Simulation summary

We ran DFT-r2SCAN on CuGeRhRu in #216 and found that its energy above hull is 91 meV/atom, its cohesive energy is 5.07 eV/atom, its states at Fermi level is 0.98 per eV per atom, its unenhanced Sommerfeld coefficient is 9.20 mJ/(mol K²) and its density is 10.83 g/cm³.
When Ba2BiIr3O12 in C2/m is calculated with DFT-r2SCAN, the energy above hull is 39 meV/atom, the cohesive energy is 4.85 eV/atom, the states at Fermi level is 0.33 per eV per atom, the unenhanced Sommerfeld coefficient is 13.9 mJ/(mol K²), the density is 8.23 g/cm³ and the formation energy with spin-orbit coupling is -1.404 eV/atom.
When YSi2 in P6/mmm is calculated with DFT-r2SCAN, the energy above hull is 96 meV/atom, the cohesive energy is 5.03 eV/atom, the states at Fermi level is 0.61 per eV per atom, the unenhanced Sommerfeld coefficient is 4.29 mJ/(mol K²) and the density is 4.20 g/cm³. In experiments on it, the density is 4.265 g/cm³ (hexagonal, X-ray).
We ran PBEsol+DMFT on Ca₂CoZn₂ in #71 (at the lattice parameters of Ca₂PdZn₂) and found that its electronic heat capacity coefficient γ is 13.900 mJ/(mol K²).
We ran PBEsol+DMFT on CoNi₃ in #166 ((0001) in-plane biaxial strain of +2.4%) and found that its electronic heat capacity coefficient γ is 80.44 mJ/(mol K²).
When CaSn₆Sr₂ in #12 is calculated with DFT-r2SCAN, the energy above hull is 123 meV/atom, the cohesive energy is 3.27 eV/atom, the states at Fermi level is 0.41 per eV per atom, the unenhanced Sommerfeld coefficient is 8.73 mJ/(mol K²), the density is 5.51 g/cm³ and the formation energy with spin-orbit coupling is -0.463 eV/atom.
When In₄LaRh₂Y in #38 is calculated with DFT-r2SCAN, the energy above hull is 7 meV/atom, the cohesive energy is 4.31 eV/atom, the states at Fermi level is 0.44 per eV per atom, the unenhanced Sommerfeld coefficient is 8.24 mJ/(mol K²) and the density is 8.25 g/cm³.
We ran DFT-r2SCAN on CuInNb in #107 and found that its energy above hull is 66 meV/atom, its cohesive energy is 4.25 eV/atom, its states at Fermi level is 0.35 per eV per atom, its unenhanced Sommerfeld coefficient is 2.49 mJ/(mol K²) and its density is 8.95 g/cm³.
We ran DFT-r2SCAN on Cr6C3N in C2/m and found that its energy above hull is 66 meV/atom, its cohesive energy is 4.97 eV/atom, its states at Fermi level is 0.49 per eV per atom, its unenhanced Sommerfeld coefficient is 11.6 mJ/(mol K²) and its density is 6.42 g/cm³.
When HfMn₄Zr in #216 is calculated with PBEsol+DMFT, the electronic heat capacity coefficient γ is 53.442 mJ/(mol K²).
We ran DFT-r2SCAN on CuIn₃Y₄ in #123 and found that its energy above hull is 39 meV/atom, its cohesive energy is 3.96 eV/atom, its states at Fermi level is 0.60 per eV per atom, its unenhanced Sommerfeld coefficient is 11.44 mJ/(mol K²) and its density is 6.32 g/cm³.
We ran DFT-r2SCAN on Pd₅Zr₃ in #123 and found that its energy above hull is 11 meV/atom, its cohesive energy is 5.46 eV/atom, its states at Fermi level is 0.46 per eV per atom, its unenhanced Sommerfeld coefficient is 8.72 mJ/(mol K²) and its density is 9.53 g/cm³.
When Sc5Zn4Al in P4/mmm is calculated with DFT-r2SCAN, the energy above hull is 0.0 meV/atom, the cohesive energy is 3.39 eV/atom, the states at Fermi level is 0.67 per eV per atom, the unenhanced Sommerfeld coefficient is 15.8 mJ/(mol K²) and the density is 4.58 g/cm³.
When SrMgZnSn2 in I-4m2 is calculated with DFT-r2SCAN, the energy above hull is 56 meV/atom, the cohesive energy is 2.72 eV/atom, the states at Fermi level is 0.27 per eV per atom, the unenhanced Sommerfeld coefficient is 3.20 mJ/(mol K²), the density is 5.23 g/cm³ and the formation energy with spin-orbit coupling is -0.424 eV/atom.
We ran DFT-r2SCAN on Mg3Hf2 in R-3m and found that its energy above hull is 39 meV/atom, its cohesive energy is 3.54 eV/atom, its states at Fermi level is 0.40 per eV per atom, its unenhanced Sommerfeld coefficient is 4.75 mJ/(mol K²), its density is 6.30 g/cm³ and its formation energy with spin-orbit coupling is 0.032 eV/atom.
When La6Zn23 in Fm-3m is calculated with DFT-r2SCAN, the energy above hull is 56 meV/atom, the cohesive energy is 2.30 eV/atom, the states at Fermi level is 0.42 per eV per atom, the unenhanced Sommerfeld coefficient is 28.7 mJ/(mol K²) and the density is 7.07 g/cm³.
We ran PBEsol+DMFT on AgAuPd₈ in #10 and found that its electronic heat capacity coefficient γ is 47.22 mJ/(mol K²).
We ran PBEsol+DMFT on Hf₂MoN₆Zr₃ in #189 and found that its electronic heat capacity coefficient γ is 12.73 mJ/(mol K²).
We ran DFT-r2SCAN on Ca₃Li₄N₆Si₂ in #12 and found that its isochoric heat capacity (50 K) is 22 J/(mol K), its isochoric heat capacity (100 K) is 82 J/(mol K), its isochoric heat capacity (200 K) is 192 J/(mol K), its isochoric heat capacity (298 K) is 260 J/(mol K), its isochoric heat capacity (600 K) is 336 J/(mol K) and its isochoric heat capacity (1000 K) is 360 J/(mol K).
We ran DFT-r2SCAN on CoMgZn₂ in #139 and found that its energy above hull is 107 meV/atom, its cohesive energy is 2.36 eV/atom, its states at Fermi level is 0.25 per eV per atom, its unenhanced Sommerfeld coefficient is 2.36 mJ/(mol K²) and its density is 6.46 g/cm³.
We ran r2SCAN+U on V2MoO6 in P42/mnm and found that its energy above hull is 11 meV/atom, its states at Fermi level is 0.17 per eV per atom, its unenhanced Sommerfeld coefficient is 3.69 mJ/(mol K²) and its density is 5.22 g/cm³.
When C₇H₇MnN₇O in #9 is calculated with r2SCAN+rVV10, the vibrational entropy (50 K) is 34 J/(mol K), the vibrational entropy (100 K) is 99 J/(mol K), the vibrational entropy (200 K) is 212 J/(mol K), the vibrational entropy (298 K) is 304 J/(mol K), the vibrational entropy (600 K) is 529 J/(mol K) and the vibrational entropy (1000 K) is 748 J/(mol K).
When Cl₃CoCs in #194 is calculated with r2SCAN+U+rVV10, the isochoric heat capacity (50 K) is 48.5 J/(mol K), the isochoric heat capacity (100 K) is 87.5 J/(mol K), the isochoric heat capacity (200 K) is 112.5 J/(mol K), the isochoric heat capacity (298 K) is 119.0 J/(mol K), the isochoric heat capacity (600 K) is 123.0 J/(mol K) and the isochoric heat capacity (1000 K) is 124.0 J/(mol K).
We ran PBEsol+DMFT on the Ir₂Ni₃ (10-11) surface in #166 (4.5 Å thick film) and found that its electronic heat capacity coefficient γ is 49.005 mJ/(mol K²).
When GeSi₃ in #42 is calculated with DFT-r2SCAN, the lowest optical phonon at the zone centre (negative if imaginary) is 135.7 cm⁻¹, the mean linear thermal expansion coefficient at 300 K is 3.072 10⁻⁶/K, the mean Grüneisen parameter at 300 K is 0.486, the heat capacity at constant pressure at 300 K is 82.96 J/(mol K) and the entropy at 298.15 K is 89.28 J/(mol K).
We ran PBEsol+DMFT on Co₂GePtSi in #38 (under 6 GPa) and found that its electronic heat capacity coefficient γ is 16.665 mJ/(mol K²).
We ran r2SCAN+rVV10 on Cd3BeTe4 in I-42m and found that its vibrational entropy (50 K) is 67.2 J/(mol K), its vibrational entropy (100 K) is 150.4 J/(mol K), its vibrational entropy (200 K) is 263.2 J/(mol K), its vibrational entropy (298 K) is 336.8 J/(mol K), its vibrational entropy (600 K) is 472.0 J/(mol K) and its vibrational entropy (1000 K) is 572.8 J/(mol K).
We ran DFT-r2SCAN on Sc₅Se₇ in #12 and found that its energy above hull is 67 meV/atom, its cohesive energy is 5.05 eV/atom, its states at Fermi level is 0.23 per eV per atom, its unenhanced Sommerfeld coefficient is 6.6 mJ/(mol K²) and its density is 4.84 g/cm³.
When ZrPtIn2 in Cmcm is calculated with DFT-r2SCAN, the energy above hull is 123 meV/atom, the cohesive energy is 4.64 eV/atom, the states at Fermi level is 0.33 per eV per atom, the unenhanced Sommerfeld coefficient is 3.08 mJ/(mol K²), the density is 10.5 g/cm³ and the formation energy with spin-orbit coupling is -0.593 eV/atom.
We ran DFT-r2SCAN on Ga₃VZn₃ in #166 and found that its energy above hull is 26 meV/atom, its cohesive energy is 2.64 eV/atom, its states at Fermi level is 0.25 per eV per atom, its unenhanced Sommerfeld coefficient is 4.06 mJ/(mol K²) and its density is 6.96 g/cm³.
We ran PBEsol+DMFT on FeIr₃ in #123 and found that its electronic heat capacity coefficient γ is 14.244 mJ/(mol K²).
When CuDy₂O₄ in #139 is calculated with PBEsol+DMFT, the electronic heat capacity coefficient γ is 3.738 mJ/(mol K²).